[hybrid DFT (HSE06)] KTlF4 (space group I41/amd, #141): calculated min. direct gap = 3.63 eV
[HSEsol] MgInPTe (space group Pmn21, #31): calculated min. direct gap = 1.88 eV, crystallographic density Dx = 4.33 g/cm3
[hybrid DFT (HSE06)] KAl(CN2)2 (space group I4/mcm, #140): calculated min. direct gap = 5.11 eV
[hybrid DFT (HSE06)] NaCdAs (space group Pnma, #62): calculated min. direct gap = 0.19 eV, crystallographic density Dx = 5.09 g/cm3
[hybrid DFT (HSE06)] Y2HgS4 (space group Fd-3m, #227): calculated min. direct gap = 1.25 eV
[hybrid DFT (HSE06)] Rb2ScReO6 (space group Fm-3m, #225): calculated min. direct gap = 2.69 eV
[hybrid DFT (HSE06)] AgBe2InTe4 (space group I-4, #82): calculated min. direct gap = 1.64 eV
[hybrid DFT (HSE06)] K2PdAs2 (space group Cmcm, #63): calculated min. direct gap = 1.59 eV
[DFT (r2SCAN)] BaMnNH (space group P4/nmm, #129): calculated min. direct gap = 1.08 eV
[hybrid DFT (HSE06)] AsSeI (space group Pnma): calculated min. direct gap = 1.77 eV
[hybrid DFT (HSE06)] Hf3Ni3Sb2As2 (space group I213, #199): calculated min. direct gap = 1.05 eV
[DFT-PBE] lithium aluminate (LiAlO2) (space group P63mc, #186): calculated min. direct gap = 6.09 eV